r²SCAN predicts that MnSiB [Cmcm] has a theoretical density of 5.37 g cm⁻³, an energy above the convex hull of competing phases of 154 meV/atom, an E_coh of 4.85 eV/atom and a DOS at EF of 0.26 per eV per atom.
r²SCAN gives orthorhombic NaIO₂F₂ [Cmcm] a theoretical density of 3.92 g cm⁻³, an energy above the convex hull of competing phases of -68 meV/atom and an E_coh of 3.13 eV/atom.
r²SCAN+rVV10 gives rhombohedral Cs₄MgBi₂ [R3̄m] a theoretical density of 4.01 g cm⁻³, an energy above the convex hull of competing phases of 79 meV/atom and an E_coh of 1.94 eV/atom.
r²SCAN gives orthorhombic CeRuC₂ [Cmcm] a theoretical density of 8.24 g cm⁻³, an energy above the convex hull of competing phases of -42 meV/atom, an E_coh of 6.68 eV/atom and a DOS at EF of 0.50 per eV per atom.
r²SCAN gives cubic GdWRu₂ [Fm3̄m] a theoretical density of 13.32 g cm⁻³, an energy above the convex hull of competing phases of 334 meV/atom, an E_coh of 6.00 eV/atom and a DOS at EF of 0.81 per eV per atom.
r²SCAN gives Li2SrCaN2 [P-4m2] a theoretical density of 2.83 g cm⁻³, an energy above the convex hull of competing phases of 4 meV/atom and an E_coh of 3.46 eV/atom.
r²SCAN predicts that orthorhombic ZrAuAl [Pnma] has a theoretical density of 9.44 g cm⁻³, an energy above the convex hull of competing phases of -21 meV/atom, an E_coh of 4.92 eV/atom and a DOS at EF of 0.44 per eV per atom.
r²SCAN gives cubic Pt₂MnAl [Fm3̄m] a theoretical density of 13.37 g cm⁻³, an energy above the convex hull of competing phases of 75 meV/atom, an E_coh of 5.41 eV/atom and a DOS at EF of 0.33 per eV per atom.